r²SCAN+rVV10 predicts that orthorhombic BeZnTe₂ (space group Pmn2₁) has an elastic constant C44 of 27.0 GPa, an elastic constant C55 of 25.4 GPa and an elastic constant C66 of 32.4 GPa.